| Crystal | Space group | Case | Theory | Result |
|---|---|---|---|---|
| GaRhSc2 | Fm-3m | - | r2SCAN meta-GGA | mean Bader basin volume V_Bader of Sc 11.0 Å³; mean Bader basin volume V_Bader of Rh 26.5 Å³; mean Bader basin volume V_Bader of Ga 22.3 Å³ |
| Ge2Pt4Sr3 | C2/m | - | r2SCAN meta-GGA | resistivity–mean free path product along the worst axis 84.7 ×10⁻¹⁶ Ω m² |
| AlGeO8Y3 | Cm | - | r2SCAN meta-GGA | formation enthalpy -3.04 eV atom⁻¹ |
| Cl4HgMg | C2/m | - | r²SCAN+rVV10 | effective electron mass at 15° to the c direction 0.40 mₑ; electron effective mass along the b axis 0.42 mₑ; effective electron mass at 15° to the a* axis 0.73 mₑ |
| CuAuGa2O4 | P-6m2 | - | r2SCAN meta-GGA | max. EO coefficient r_ij 0.11 pm/V; (n³r)_max 2.16 pm/V; max. EO figure of merit n³r/ε_r (ε_r parallel to the field) 0.17 pm/V |
| Sc6Zn5Sn | Cmmm | - | r2SCAN meta-GGA | mean Bader basin volume V_Bader of Sc 12.5 Å³; mean Bader basin volume V_Bader of Zn 24.4 Å³; mean Bader basin volume V_Bader of Sn 32.9 Å³ |
| Ag8Hg16In7IrSe32 | P1 | - | r²SCAN+rVV10 | mean atomic volume 27.8 Å3/atom |
| MnO8V3Zn2 | R-3m | +1.5% biaxial strain in the (0001) plane | HSE06 hybrid DFT | calculated bandgap energy 0.00 eV |
| In5Ru6Ta | Cmmm | - | r2SCAN meta-GGA | mean Bader basin volume V_Bader of Ta 13.2 Å³; mean Bader basin volume V_Bader of Ru 17.9 Å³; mean Bader basin volume V_Bader of In 14.8 Å³ |
| LiMnO6Pu | P-31c | - | r2SCAN meta-GGA | magnetic moment 0.44 μ_B/atom |
| As7Mg2Rh12 | P-6 | - | r2SCAN meta-GGA | Rh–As nearest-neighbor distance 2.34 Å; Mg–Rh nearest-neighbor distance 3.01 Å |
| Co8Pt | I4/mmm | - | r2SCAN meta-GGA | modulus of rigidity (G) 102 GPa; elastic modulus (E) 262 GPa; Poisson ratio 0.28; mass per unit volume 10.7 g/cm³; hydrostatic bulk modulus 201 GPa; elastic anisotropy index Aᵁ 1.1 |
| SrGeF6 | R-3 | - | r2SCAN meta-GGA | total (electronic + ionic) dielectric constant 5.3 |
| IrPdHf2 | Fm-3m | - | PBEsol+DMFT | largest paramagnetic-state d-shell local moment at long times 0.017 Bohr magnetons; largest unscreened (instantaneous) d-shell local moment 0.794 Bohr magnetons; mass enhancement factor 1.005 |
| Ag16CrHg8Se32Sn7 | Cm | - | r²SCAN+rVV10 | mean atomic volume 27.3 Å3/atom |
| AgAuCu4 | F-43m | - | r²SCAN+SOC | N(E) within ~0.2 eV of E_F 0.312 states/eV per atom |
| Al2PbS4 | Cccm | conduction-band electrons | r²SCAN with spin–orbit coupling | S (900 K, doping 1e+18 cm⁻³) -676 uV/K; S (900 K, doping 1e+19 cm⁻³) -478 uV/K; S (900 K, doping 1e+20 cm⁻³) -283 uV/K; S (900 K, doping 1e+21 cm⁻³) -115 uV/K |
| F6KSnTl | P-31c | - | r2SCAN meta-GGA | 3p orbital population per K atom (occupied states) 6.0; band center ε_3p − E_VBM of occupied K states -10.48 eV; 6s orbital population per Tl atom (occupied states) 1.9; band center ε_6s − E_VBM of occupied Tl states -1.38 eV; 6p orbital population per Tl atom (occupied states) 0.3; band center ε_6p − E_VBM of occupied Tl states -2.80 eV |
| CoO2Rb5Se | P4/mmm | - | r²SCAN+rVV10 | principal EFG component V_zz at the Co site 3.88 ×10²¹ V/m²; EFG asymmetry (Co) 0.00; magnitude of the Co quadrupole coupling constant 39.4 MHz; highest NQR transition frequency for Co 8.44 MHz; principal EFG component V_zz at the O site 0.83 ×10²¹ V/m²; EFG asymmetry (O) 0.00 |
| ScMgAgAl | F-43m | - | r2SCAN meta-GGA | Sc 3d contribution to N(E_F) in states per eV per Sc atom 0.70; Ag 4d contribution to N(E_F) in states per eV per Ag atom 0.051; Al 3p contribution to N(E_F) in states per eV per Al atom 0.32 |
| mullite-type Al2Bi2Fe2O9 | - | - | r²SCAN+U | mean atomic volume 13.0 Å3/atom |
| orthorhombic indium orthovanadate | - | neutral vanadium monovacancy, V-rich | r2SCAN meta-GGA | defect formation energy without geometry optimisation 16.45 eV; ΔM_tot 1 Bohr magnetons |
| La4Pt3Rh | Pmm2 | - | r2SCAN meta-GGA | electronic density of states at the Fermi level N(E_F) 0.67 per eV per atom |
| Lu3O6Y | R-3 | - | r²SCAN+U ΔSCF, scaled to measurement | estimated energy of the first Ce³⁺ 4f–5d absorption band 2.46 eV |